Simulation summary

Within r2SCAN, ScCo2ZnGe2 in P-3m1 is found to have a conventional cell volume (Z = 1) of 85.69 Å³.
Within PBEsol, In₂S₃ (indium sulfide) in No. 44 is found to have a conventional cell volume (Z = 2) of 256.9 Å³.
Within r2SCAN, Y3Ni8Ge8 in P4/mmm is found to have a conventional cell volume (19 atoms) of 288.6 Å³ and a volume per atom of 15.19 Å³.
Within r2SCAN, beryllium molybdenum nitride (BeMoN₂) in No. 186 is found to have a conventional cell volume of 70.32 Å³, a number of atoms in the cell of 8 and a volume per atom of 8.790 Å³.
Pd3NiGeSi3 in Pm was studied in PBEsol, where its conventional cell volume equals 113.6 Å³, its number of formula units Z equals 1 and its volume per atom equals 14.21 Å³.
sodium calcium copper arsenide (NaCaCu₂As₂) in No. 164 was studied in r2SCAN, where its conventional cell volume equals 121.1 Å³, its number of atoms in the cell equals 6 and its volume per atom equals 20.19 Å³.
Within EAM (force field), Au₈Ag intermetallic in No. 139 is found to have a conventional cell volume of 309.5 Å³ and a number of formula units Z of 2.
Within HSE06, Ba2AsH in P4/nmm is found to have a conventional cell volume of 229.2 Å³ and a number of atoms in the cell of 8.
Within Tersoff (force field), SiGe₄ in No. 166 is found to have a conventional cell volume (hexagonal axes, 30 atoms) of 661.6 Å³ and a volume per atom of 22.05 Å³.
Within MS2, antifluorite dicalcium germanide is found to have a conventional cell volume (Z = 4) of 367.6 Å³ and a volume per atom of 30.63 Å³.
Within PBEsol, AgIn4I5 in R-3m is found to have a conventional cell volume (hexagonal axes, Z = 3) of 1086 Å³.
AlB3P4 in Imm2 was studied in PBE+D3(BJ), where its conventional cell volume (16 atoms) equals 267.5 Å³.
rubidium terbium holmium oxide (Rb₂TbHoO₄) in No. 10 was studied in r2SCAN, where its conventional cell volume (8 atoms) equals 136.4 Å³.
ScZrFeSiGe in No. 8 was studied in HSE12s, where its conventional cell volume equals 325.3 Å³ and its number of atoms in the cell equals 20.
Within PBE, Ba₂Sn intermetallic in No. 62 is found to have a conventional cell volume of 538.0 Å³ and a number of formula units Z of 4.
Rb3TlCl6 in P21/c was studied in r2SCAN+rVV10, where its conventional cell volume equals 1225 Å³ and its number of formula units Z equals 4.
Within PBE, Al₂AsSb in No. 156 is found to have a conventional cell volume of 107.2 Å³ and a number of formula units Z of 1.
Within r2SCAN+U, monoclinic UMo₅O₁₆ is found to have a conventional cell volume (22 atoms) of 293.5 Å³.
Within PBE, HfTi₃Si₂Ge₂ in No. 6 is found to have a conventional cell volume (8 atoms) of 130.4 Å³.
Within PET-OMat-S (machine-learned potential), Ruddlesden-Popper strontium orthotitanate in No. 139 is found to have a conventional cell volume (14 atoms) of 195.3 Å³ and a volume per atom of 13.95 Å³.
Within SevenNet-l3i5+D3(BJ) (machine-learned potential), magnesium lanthanum scandium oxide (MgLaScO₄) in No. 107 is found to have a conventional cell volume (14 atoms) of 171.7 Å³.
ScHI₂ in No. 63 was studied in rVV10, where its conventional cell volume (Z = 4) equals 386.3 Å³.
MgCa4O5 in I4/m was studied in r2SCAN, where its conventional cell volume (Z = 2) equals 258.8 Å³ and its volume per atom equals 12.94 Å³.
TiNbSi4 in Pmma was studied in PET-OMat-S (machine-learned potential), where its conventional cell volume equals 176.9 Å³, its number of atoms in the cell equals 12 and its volume per atom equals 14.74 Å³.